Calculated properties

Crystal	Symmetry	Case	Functional	Remark	Luminescence band width at 300 K for capture of an electron by the defect with charge 0 [eV]
Ba5Ta4O15	P-3m1	N on O's site, site 3e at 0.5 0 0	r2SCAN with HSE06 band edges	-	0.68
In₂(CN₂)₃	R3̄c, no. 167	substitutional Mg impurity at the In site (MgIn)	r2SCAN with HSE06 band edges	further charges may be stable	0.52